First-principles data

DFT (LDA) gives SnC3O8 (#5) a conventional cell volume of 218.1 Å³ and a number of formula units Z of 2.

DFT (r2SCAN) predicts that La2LiS3 (#62) has a volume of the conventional unit cell of 531.1 Å³ and a number of atoms in the cell of 24.

DFT (r2SCAN) predicts that PdIr2Zr (#123) has a unit cell volume (4 atoms) of 62.60 Å³.

MACE-MPA-0 (machine-learned potential) gives Ga5RuU (#123) (remark: not the ground state) a cell volume V (7 atoms) of 129.7 Å³.

DFT (r2SCAN) predicts that Y4CsGe5 (#63) has a cell volume (40 atoms) of 1131 Å³.

r²SCAN+rVV10 predicts that BGSe (#31) has a cell volume V (24 atoms) of 622.6 Å³ and a volume per atom of 25.94 Å³.

DFT (r2SCAN) gives L12 triiron aluminide (#221) a cell volume of 48.20 Å³, a number of formula units Z of 1 and a volume per atom of 12.05 Å³.

DFT (r2SCAN) predicts that Ir3PdNi4 (Pmm2) has a unit cell volume (Z = 1) of 100.6 Å³.